Q: What does r²SCAN give for ScCuIn (space group P-6m2)?
A: The ħω_p (intraband, unscreened) is 4.91 eV, the minimum unscreened ħω_p over polarizations is 3.94 eV, the lowest-energy plasmon is 12.71 eV, the Q$_{LSP}$ (−ε′/ε″) at 633 nm is 0.44, the solar absorptance of an opaque sample is 45 % and the visible light transmittance of a 10 nm film is 40 %.

Q: What does r²SCAN give for HoMn$_{12}$ (space group #119)?
A: The ħω_p (intraband, unscreened) is 1.24 eV, the minimum unscreened ħω_p over polarizations is 0.86 eV, the lowest-energy plasmon is 13.35 eV, the solar absorptance of an opaque sample is 47 %, the visible light transmittance of a 10 nm film is 28 % and the width of the hyperbolic region is 0.00 eV.

Task: estimate the r²SCAN result for LiPaPt6 (space group P4/mmm).
Answer: ħω_p (intraband, unscreened) 4.30 eV, minimum unscreened ħω_p over polarizations 3.93 eV, lowest-energy plasmon 23.66 eV, solar absorptance of an opaque sample 43 %, visible light transmittance of a 10 nm film 15 % and width of the hyperbolic region 0.00 eV

Q: What does r²SCAN give for Ca$_5$CuGa$_4$ (space group #123)?
A: The ħω_p (intraband, unscreened) is 5.83 eV, the minimum unscreened ħω_p over polarizations is 5.16 eV, the lowest-energy plasmon is 11.30 eV, the Q$_{LSP}$ (−ε′/ε″) at 633 nm is 1.1, the solar absorptance of an opaque sample is 30 % and the visible light transmittance of a 10 nm film is 42 %.